First-principles data

monoclinic LaAsO$_{3}$ (P2$_{1}$/m)
functional: PBE
unit-cell volume: 145.0 Å³
number of formula units Z: 2
volume per atom: 14.50 Å³

B19 VPt (Pmma)
functional: PBEsol
unit-cell volume: 54.99 Å³
number of formula units Z: 2

orthorhombic CrNi$_{2}$B$_{4}$ (Immm)
functional: r2SCAN
unit-cell volume (14 atoms): 109.8 Å³
volume per atom: 7.840 Å³

Rb4BeSb2 (R-3m)
functional: r²SCAN+rVV10
unit-cell volume (hexagonal axes, 21 atoms): 926.7 Å³

trigonal AgNiPdSn (P3m1)
functional: PBE
unit-cell volume: 69.68 Å³
number of formula units Z: 1

triclinic Ba$_{7}$CaCd$_{2}$ (P1)
functional: r2SCAN
unit-cell volume: 514.2 Å³
number of formula units Z: 1

tetragonal Al$_{4}$PAs$_{3}$ (I$\bar{4}$2m)
functional: PBEsol
unit-cell volume: 356.4 Å³
number of atoms in the cell: 16

trigonal ZnHg$_{2}$SSe$_{2}$ (P3m1)
functional: r2SCAN
unit-cell volume (6 atoms): 127.3 Å³
volume per atom: 21.22 Å³

tetragonal InLiO (P4/mmm)
functional: SevenNet-0 (machine-learned potential)
unit-cell volume: 41.57 Å³
number of formula units Z: 1

tetragonal YCu$_{4}$Ga$_{2}$ (I4/mmm)
functional: PET-OMat-S (machine-learned potential)
unit-cell volume: 210.4 Å³
number of formula units Z: 2
volume per atom: 15.03 Å³

orthorhombic Fe$_{2}$OF$_{4}$·2H$_{2}$O (Cmce)
functional: r²SCAN+U
unit-cell volume: 508.6 Å³
number of formula units Z: 4

tetragonal FeGa$_{2}$S$_{4}$ (I$\bar{4}$)
functional: r2SCAN
unit-cell volume (Z = 2): 296.5 Å³

CsSbF6 (R-3)
functional: r2SCAN
unit-cell volume (hexagonal axes): 434.2 Å³
number of formula units Z: 3

hexagonal La$_{3}$AgSiS$_{7}$ (P6$_{3}$)
functional: r2SCAN
unit-cell volume: 553.8 Å³
number of atoms in the cell: 24

hexagonal-diamond Ge
functional: PBE
unit-cell volume (4 atoms): 95.85 Å³

monoclinic Mg$_{5}$RhCu (C2/m)
functional: PET-OMAD-S (machine-learned potential)
unit-cell volume (Z = 2): 262.1 Å³
volume per atom: 18.72 Å³